With SevenNet-l3i5 (machine-learned potential), we obtain for CuAl2-type FeGe2 a V/N of 14.5 A^3/atom.
Calculations on xenotime-type AsO4Sc(100) surface with r²SCAN yield a surface ionisation energy of 8.03 eV.
Calculations on Y2Pt3Pd3 in Pmmm with SevenNet-l3i5 (machine-learned potential) yield a bulk modulus B of 147 GPa.
With r²SCAN+rVV10, we obtain for cubic MgO(100) covered by hexagonal LiPd(10-10) a shortest nearest-neighbor distance across the interface of 1.99 Å.
Calculations on Na4PbSi2Te6 in C2 with r²SCAN+rVV10 yield a computed E_gap of 1.78 eV.
Calculations on I4/mmm In(110) on I4/mmm TiAl3(101) with r²SCAN+rVV10 yield a work of separation per unit area of 2.24 J/m², a shortest nearest-neighbor distance across the interface of 2.77 Å and a ΔΦ (In relative to TiAl3) of -0.351 eV.
With r²SCAN+rVV10, we obtain for HgI4Sn2 in R-3m a hull distance of 55 meV per atom, an atomization energy per atom of 2.32 eV/atom, a density of 5.55 g/cm^3 and an E_form (SOC) of -0.364 eV/atom.
With r²SCAN, we obtain for Mo2Ni in I4/mmm a reflectivity at 450 nm of 61 %, a reflectivity at 550 nm of 62 %, a reflectivity at 633 nm of 65 % and a reflectivity at 650 nm of 65 %.
Calculations on BGaP2 in P-4m2 (+1% [001] uniaxial strain, lateral dimensions fixed) with MN12-SX yield a computed E_gap of 1.03 eV.
Calculations on C10H9Cl2N3O5 in P-1 with r²SCAN+rVV10 yield an avg. Bader vol. (C) of 8.0 Å³, an avg. Bader vol. (H) of 3.2 Å³, an avg. Bader vol. (O) of 16.5 Å³, an avg. Bader vol. (N) of 14.2 Å³ and an avg. Bader vol. (Cl) of 27.5 Å³.
With r²SCAN+rVV10, we obtain for La5GeS5 in C2/m a barycentre of the filled part of the Ge 4p band referenced to the Fermi energy of -1.44 eV, an occupation n_3p per S atom of 4.6 and a barycentre of the filled part of the S 3p band referenced to the Fermi energy of -3.72 eV.
Calculations on Ni5CuAl6 in Cmmm with r²SCAN yield a lightness (L*) of 70, a CIELAB red-green coordinate a* of -8, a CIELAB b* (+ yellow, − blue) of -11 and a C* of 14.
Calculations on CoOSSr in P6_3mc with r²SCAN+rVV10 yield a highest magnetic moment on any atom of 2.18 μB, a μ0M of 0.00 T and an E(lowest non-FM order) − E(FM) of -22 meV per magnetic atom.
Calculations on oxide argyrodite BrLi6O5P with r²SCAN yield an isochoric specific heat capacity (298 K) of 0.989 J/(g K).
With r²SCAN, we obtain for ZnTeO3 in Pbca a dimensionless Fröhlich hole–phonon coupling constant of 4.66, a hole polaron stabilization energy of 224 meV and an effective LO phonon energy ħω_LO of 45 meV.
With r²SCAN, we obtain for Li2PPd3 in R-3m a plasma energy ħω_p of 4.46 eV, a root-mean-square Fermi velocity of 6.12 ×10⁵ m/s, a ρλ of 15.8 ×10⁻¹⁶ Ω m², a smallest principal plasma frequency of 4.33 eV, a maximum Drude plasma frequency of 4.69 eV and a resistivity–mean free path product along the best axis of 13.4 ×10⁻¹⁶ Ω m².
Calculations on BeMoO4 in P-43m with r²SCAN yield a net spin moment of 0.00 μB/atom.
With r²SCAN+rVV10, we obtain for Pd2S in Fmm2 an E_form of -0.29 eV/atom.
Calculations on the (001) surface of Na3InZrSiO4(PO4)2 in Cc with r²SCAN (remark: perhaps lowered by a distortion) yield an E_surf of 0.94 J/m².
Calculations on Tl2Ba2CuO6 in I4/mmm with r²SCAN+U yield a copper electric field gradient (Vzz) of -4.32 ×10²¹ V/m², a Cu quadrupolar asymmetry parameter ηQ of 0.00, a Cu quadrupolar coupling constant CQ (absolute value) of 23.0 MHz and a Cu NQR frequency ν_NQR (highest line) of 11.5 MHz.
Calculations on ZnSeO3·H2O in P21/c with HSE yield a computed minimum direct band gap of 6.04 eV.
With WC, we obtain for AgH6LiRu in P-6m2 a near-Fermi-level density of states (DOS, window half-width ≈ 0.2 eV) of 0.310 states/eV per atom.
With r²SCAN, we obtain for Mg(HSO4)2 in P21/c an elastic constant C46 of 1.1 GPa.
With r²SCAN+U, we obtain for B2CrO6Sc in R-3 (remark: without LO-TO splitting) a highest optical phonon frequency at Γ of 1247 cm-1.
Calculations on K4O5Re in I4 with HSE yield a size of the largest magnetic moment inside any rhenium atomic sphere of 0.37 μB.
With r²SCAN, we obtain for the (100) surface of Ca2Fe2Ge2C in C2/m (ending in Ge over Fe) an E_vac − EF of 4.49 eV.
Calculations on HgCl2 in Pnma with HSE yield a computed E_gap of 4.11 eV. In experiments on HgCl2 (Pnma), the band gap is 4.4 eV.
Calculations on GaInSe3 in P2_1/m with r²SCAN+SOC yield a valence-band spin splitting Δv of 0.00 meV, a k-linear spin-splitting coefficient of the valence band of 0.00 eV Å, a spin-orbit-induced spin splitting in the conduction band of 0.00 meV and a k-linear conduction-band spin-splitting coefficient of 0.00 eV Å.
Calculations on In4MnS8Sn in R3m (T/K = 300) with r²SCAN (remark: metallic, and in good metals electrons carry most of the heat; the lattice part leaves out scattering by electrons, so may be too high) yield an a-axis lattice thermal conductivity of a single 100 nm grain of 1.5 W/m·K, a lattice thermal conductivity along the b axis within a single 100 nm grain of 1.5 W/m·K and a κL ∥ c (within one 100 nm grain) of 1.1 W/m·K.
Calculations on La3Pt4Y in P-1 with r²SCAN (remark: metallic, and in good metals electrons carry most of the heat) yield a B/G ratio of 3.63, a vl of 3.43 km/s, a transverse speed of sound of 1.54 km/s, an average sound speed v_avg of 1.74 km/s, a θD of 178 K and a κL,min of 0.43 W/m·K.
Calculations on LiLuO6Ti2 in Pmc2_1 with r²SCAN yield a density of 5.85 g/cm^3, an energy relative to competing phases of -15 meV per atom and an atomization energy per atom of 6.60 eV/atom.
Calculations on AcCuH6Mn in P-6m2 with r²SCAN yield a V/N of 9.7 A^3/atom.